Calculations on Mg<sub>2</sub>AgIn (P4/mmm) with DFT-r2SCAN yield a first-neighbor distance r(Mg–Ag) of 3.00 Å and a first-neighbor distance r(Mg–In) of 3.00 Å.
Calculations on KAuS (Cmcm) (at 300 K) with r2SCAN+rVV10 yield a median group velocity of heat-carrying phonons along the direction of lowest thermal conductivity of 1.2 km/s and a κ-weighted median phonon lifetime for transport along the least conductive direction of 12 ps.
With DFT-r2SCAN, we obtain for Ga3AlO6 (P-1) a distance to the convex hull of 3 meV/atom, a cohesive energy of 5.30 eV per atom and a theoretical density of 5.42 g cm⁻³.
Calculations on Fr2BaAm2O7 (I4/mmm) with DFT-r2SCAN yield a m<sub>h</sub>* (ab plane) of 3.1 m_0.
Calculations on Ag2HgS3SeSn (Cm) with r2SCAN+rVV10 yield a shear modulus G of 12.3 GPa, a modulus of elasticity in tension of 34.2 GPa, a Poisson's ratio of 0.39, a theoretical density of 5.90 g cm⁻³, a bulk modulus −V(∂P/∂V) of 50.1 GPa and an elastic anisotropy (universal index) of 1.3.
With DFT-r2SCAN, we obtain for YCo3Ni2 (P6/mmm) (spins up-up-down) a density of states N(E) averaged over approximately E<sub>F</sub> ± 0.2 eV of 0.825 states/eV per atom, a spin polarisation in the vicinity of the Fermi level of -32.82 % and a maximum local spin moment of 1.789 μ_B.
With DFT-r2SCAN, we obtain for Li<sub>2</sub>BaTe<sub>2</sub>(01-13) (P-3m1) a surface energy σ of 0.32 J/m^2.
With r2SCAN+rVV10, we obtain for WPbTeO<sub>x</sub> glass (W:Pb:Te = 40:22:38) (remark: a learned potential made the glass) a mass per unit volume of 6.54 g cm⁻³.
With r2SCAN with HSE06 band edges, we obtain for Dy on Zn's site in Zn3GaAlSe6 (R3) a number of unpaired electrons outside 4f shells in charge state +1 of 0.00, a number of unpaired electrons outside 4f shells in charge state 0 of 1, a number of unpaired electrons outside 4f shells in charge state -1 of 0.00 and a number of unpaired electrons outside 4f shells in charge state -3 of 0.00.
Calculations on MgSbAsO<sub>6</sub> (P-31c) (temperature: 300 K) with DFT-r2SCAN yield a median heat-carrier MFP of 47 nm, a median speed of heat-carrying phonons of 3.7 km/s and a median relaxation time of heat-carrying phonons of 12 ps.
With DFT-r2SCAN, we obtain for Pt<sub>2</sub>PdIn (I-4m2) an unsigned quadrupole coupling constant (QCC) of In of 17.5 MHz and a highest In NQR frequency of 2.92 MHz.
Calculations on MnNi<sub>6</sub>Rh<sub>5</sub> (Immm) with DFT-r2SCAN yield a total magnetic moment per atom of 1.14 μ_B/atom.
With HSEsol, we obtain for LiCdInSe<sub>3</sub> (Cm) a theoretical E<sub>g</sub>^dir of 1.894 eV and a harmonic average of the effective mass of holes over crystal directions of 0.444 m_0.
Calculations on Ca<sub>2</sub>MgIn<sub>6</sub> (P-3m1) with DFT-r2SCAN yield a mean Bader basin volume V<sub>Bader</sub> of Ca of 16.5 Å3, a mean Bader basin volume V<sub>Bader</sub> of Mg of 8.0 Å3 and a mean Bader basin volume V<sub>Bader</sub> of In of 32.8 Å3.
With r2SCAN+rVV10 shifted to the HSE06 gap, we obtain for C<sub>22</sub>H<sub>24</sub>O<sub>6</sub>S<sub>2</sub> (P-1) a direct-transition absorption onset at α = 1 × 10⁴ cm⁻¹ of 4.49 eV, a theoretical E<sub>onset</sub> − E<sub>g</sub> of 0.06 eV, a direct-transition absorption onset at α = 10 × 10⁴ cm⁻¹ of 4.98 eV, an absorption coefficient at 589 nm from direct transitions of 0.00 per μm and an ideal PCE at 0.5 μm absorber thickness (direct transitions only) of 0.0 %.
With LAK, we obtain for HfTiMo<sub>2</sub>N<sub>2</sub> (Pm) a density of states N(E) averaged over approximately E<sub>F</sub> ± 0.2 eV of 0.417 states/eV per atom.
Calculations on NaCdInCl<sub>4</sub> (P2<sub>1</sub>/m) with r2SCAN+rVV10 yield a mean Bader basin volume V<sub>Bader</sub> of Na of 9.8 Å3, a mean Bader basin volume V<sub>Bader</sub> of Cd of 18.6 Å3, a mean Bader basin volume V<sub>Bader</sub> of In of 30.6 Å3 and a mean Bader basin volume V<sub>Bader</sub> of Cl of 33.4 Å3.
With HLE16, we obtain for In2Se5 (Cc) an average electron effective mass of 0.56 m_0.
With DFT-r2SCAN, we obtain for tetragonal dimanganese antimonide (P4/nmm) (remark: the magnetic order is undecided) a total magnetic moment per atom of 0.29 μ_B/atom. In experiments on Mn2Sb (P4/nmm), the saturation moment per atom is 0.627 μB (0 K, absolute saturation).
With BEEF-vdW, we obtain for Al<sub>5</sub>N<sub>2</sub>P<sub>3</sub> (R3m) (remark: doubtful: the gap is so narrow that the bands may be crossed or inverted) a theoretical E<sub>g</sub>^dir of 0.042 eV.
Calculations on Ta2CSe2 (R-3m) with r2SCAN+rVV10 yield a PDOS(E<sub>F</sub>) of tantalum 5d orbitals per eV per atom of Ta of 0.27, a PDOS(E<sub>F</sub>) of carbon 2p orbitals per eV per atom of C of 0.056 and a PDOS(E<sub>F</sub>) of selenium 4p orbitals per eV per atom of Se of 0.12.
With r2SCAN+rVV10 shifted to the HSE06 gap, we obtain for C10H14ClNO3 (P21) a direct-transition absorption onset at α = 1 × 10⁴ cm⁻¹ of 4.72 eV, a theoretical E<sub>onset</sub> − E<sub>g</sub> of 0.00 eV, a direct-transition absorption onset at α = 10 × 10⁴ cm⁻¹ of 4.73 eV, an absorption coefficient at 589 nm from direct transitions of 0.00 per μm and an ideal PCE at 0.5 μm absorber thickness (direct transitions only) of 0.0 %.
Calculations on Na<sub>2</sub>HfF<sub>6</sub> (sodium hexafluorohafnate) (Immm) with DFT-PBEsol yield a bulk modulus B<sub>0</sub> of 55 GPa.
With DFT-r2SCAN, we obtain for TiVGaC (P-3m1) an electric field gradient V<sub>zz</sub> at Ti of 2.69 ×10²¹ V/m², an EFG asymmetry (Ti) of 0.00, an unsigned quadrupole coupling constant (QCC) of Ti of 16.0 MHz, a highest Ti NQR frequency of 3.44 MHz, an electric field gradient V<sub>zz</sub> at V of -0.28 ×10²¹ V/m² and an EFG asymmetry (V) of 0.00.